First-principles data

Hg$_3$Zn$_2$S$_5$ (space group I$\bar{4}$m2) by PET-OMat-S (machine-learned potential) → volume of the unit cell 480.9 Å³, number of formula units Z 2
wurtzite magnesium sulfide by r2SCAN meta-GGA → cell volume (Z = 2) 90.72 Å³
YH2F (space group P4/mmm) by DFT (PBE) → unit cell volume (Z = 1) 79.22 Å³, volume per atom 19.80 Å³
SrCd$_2$Sb$_2$ (space group P$\bar{3}$m1) by PET-MAD-S 1.6 (machine-learned potential) → unit cell volume (Z = 1) 153.3 Å³
Mo$_2$Tc$_2$C (space group R$\bar{3}$m) by r2SCAN meta-GGA → volume of the conventional unit cell (hexagonal axes, Z = 3) 199.8 Å³
Pb$_4$SnTeS$_4$ (space group R3m) by r2SCANh → conventional cell volume (hexagonal axes) 826.8 Å³, number of formula units Z 3
VO$_2$ (vanadium dioxide) (space group Cm) by r2SCAN+U → unit-cell volume 292.8 Å³, number of formula units Z 10
Mg2Y2ZnAu3 (space group I4mm) by vdW-DF → cell volume 336.2 Å³, number of formula units Z 2, volume per atom 21.02 Å³
hunchunite (Au$_2$Pb) by DFT (PBEsol) → unit-cell volume 501.9 Å³, number of formula units Z 8
MgCdSTe (space group P4/mmm) by DFT (PBEsol) → cell volume V 91.75 Å³, number of formula units Z 1, volume per atom 22.94 Å³
Ra3Ba (space group Pm-3m) by r2SCAN meta-GGA → unit cell volume (4 atoms) 289.6 Å³
1T'-molybdenum ditelluride by vdW-DF-cx → unit cell volume (12 atoms) 298.4 Å³
AgNbO3 (space group R-3) by PBE0 → unit cell volume (hexagonal axes) 410.1 Å³, number of atoms in the cell 30, volume per atom 13.67 Å³
CsRb3Na2Li2Te4 (space group Fmm2) by HSE06 hybrid DFT → unit cell volume 1734 Å³, number of formula units Z 4
SnSi$_2$GeO$_8$ (space group C2) by r2SCAN meta-GGA → volume of the unit cell (24 atoms) 362.6 Å³
BiCoGaO6 (space group P321) by r2SCAN+U+rVV10 → conventional cell volume 283.5 Å³, number of atoms in the cell 27